First-principles data

Formula & Symmetry & Theory & Result \\
\hline
SiGe & Imm2 & PBE & unit cell volume 263.3 Å³; number of formula units Z 6 \\
BaPbRhGe$_2$ & I4mm & SevenNet-l3i5 (machine-learned potential) & unit cell volume 247.5 Å³; number of atoms in the cell 10 \\
TiMoSi$_2$C$_4$ & P3m1 & PBEsol & unit cell volume 92.46 Å³; number of formula units Z 1 \\
Zn$_7$CoTe$_8$ & Pmm2 & r2SCAN+rVV10 & unit cell volume (Z = 1) 445.3 Å³ \\
TaPt5Si & P4/mmm & r2SCAN & unit cell volume (Z = 3) 325.7 Å³ \\
Ga6RuBa & P4/mmm, no. 123 & SG4 & unit cell volume 156.2 Å³; number of formula units Z 1 \\
Ba$_2$TiO$_2$S$_2$ & P2$_1$/m & PBEsol & unit cell volume (Z = 2) 317.1 Å³ \\
Ni$_4$CuSn$_5$ & P4/m & vdW-DF & unit cell volume 187.0 Å³; number of atoms in the cell 10 \\
WTeO$_6$ & P4mm & LDA & unit cell volume 107.5 Å³; number of formula units Z 1 \\
Zn$_2$GeTe$_4$ & I$\bar{4}$ & r2SCAN+rVV10 & unit cell volume (14 atoms) 415.9 Å³ \\
Na$_2$O & Fm$\bar{3}$m & PBE+D3 & unit cell volume 167.2 Å³; number of formula units Z 4 \\
PdMn$_7$ & Fm$\bar{3}$m & PBEsol & unit cell volume 351.5 Å³; number of formula units Z 4 \\
AuAg$_4$In & Cmmm & r2SCAN & unit cell volume 216.2 Å³; number of atoms in the cell 12 \\
Ba$_2$HgO$_2$Cl$_2$ & C2/m & optB86b-vdW & unit cell volume 342.0 Å³; number of atoms in the cell 14; volume per atom 24.43 Å³ \\
Au$_2$Ga & Pnma & r2SCAN & unit cell volume 219.6 Å³; number of formula units Z 4; volume per atom 18.30 Å³ \\
NaGeI3 & R3m & PET-OMat-S (machine-learned potential) & unit cell volume (hexagonal axes, 15 atoms) 713.4 Å³ \\
WPd2 & Immm & PBEsol & unit cell volume 87.61 Å³; number of formula units Z 2 \\
Ca$_3$W$_2$O$_7$ & I4/mmm & PBEsol & unit cell volume 301.2 Å³; number of formula units Z 2 \\
RhAsSe & P2$_1$3 & TM & unit cell volume 209.5 Å³; number of formula units Z 4; volume per atom 17.45 Å³ \\
CsCl-type VRu & - & HISS & unit cell volume 25.97 Å³; number of formula units Z 1 \\
monoclinic CoSb2 & P21/c & PET-OMat-S (machine-learned potential) & unit cell volume 245.0 Å³; number of formula units Z 4 \\
WTi5ZrN7 & R3m & SevenNet-l3i5 (machine-learned potential) & unit cell volume (hexagonal axes, 42 atoms) 423.1 Å³ \\
Sn2W2S7Se & Pm & PBE+D3(BJ) & unit cell volume 244.5 Å³; number of formula units Z 1; volume per atom 20.37 Å³ \\
VRuCoPt & Pmmm & HSE06 & unit cell volume (4 atoms) 50.66 Å³ \\
Mg$_2$HfSn$_2$Se$_8$ & C2/m & r2SCAN+rVV10 & unit cell volume (Z = 2) 645.3 Å³ \\
BaPdGa$_6$ & P4/mmm & r2SCAN & unit cell volume (Z = 1) 161.8 Å³; volume per atom 20.22 Å³ \\
D022 NbAl3 & I4/mmm & PBE & unit cell volume (Z = 2) 127.8 Å³ \\
BiSc$_5$Se$_6$Te$_3$ & P3m1 & HSE06+D3 & unit cell volume (Z = 1) 412.2 Å³; volume per atom 27.48 Å³ \\
Pb$_4$Sn$_2$S$_2$Te$_3$Se & C2 & PET-OMat-S (machine-learned potential) & unit cell volume 747.0 Å³; number of formula units Z 2 \\
BiUO$_4$ & C2/c & r2SCAN & unit cell volume 331.9 Å³; number of atoms in the cell 24 \\
Ti$_3$In & Pm$\bar{3}$n & r2SCAN & unit cell volume 144.6 Å³; number of atoms in the cell 8 \\
GaIn$_2$P$_3$ & P3m1 & PET-OMAD-S (machine-learned potential) & unit cell volume (6 atoms) 141.9 Å³ \\